DFT results

Q: What does r²SCAN give for arsenic on the gallium site in amorphous O-In-Ga-Zn (14.3 at.% In, 14.3 at.% Ga and 14.3 at.% Zn, balance O) (⟨…⟩ over sites) (remark: the same calculation in HSE06 failed its lab check; a learned potential made the glass; only 3 of 6 sites gave a value)?
A: The (-1/0) CTL above the VBM is 2.88 eV.